First-principles data

crystal & space group & functional & lowest optical phonon at the zone centre (negative if imaginary) [cm⁻¹] \\
\hline
HfGeP & P4/nmm, No. 129 & PET-MAD-S 1.6 (machine-learned potential) & 76.21 \\